{"compound": "trigonal In₂GaAlN₄", "space_group": "No. 156", "method": "GGA-PBE", "volume of the unit cell [Å³]": 108.6, "number of formula units Z": 1}
{"compound": "monoclinic Zn₄SbP₃Br₄", "space_group": "No. 8", "method": "PET-OMAD-S+D3(BJ) (machine-learned potential)", "volume of the unit cell (24 atoms) [Å³]": 570.1}
{"compound": "orthorhombic TaTcC₂", "space_group": "No. 44", "method": "r²SCAN", "volume of the unit cell (Z = 2) [Å³]": 84.48}
{"compound": "Ti4CrC5", "space_group": "R-3m", "method": "revTPSS", "volume of the unit cell (hexagonal axes, 30 atoms) [Å³]": 291.6}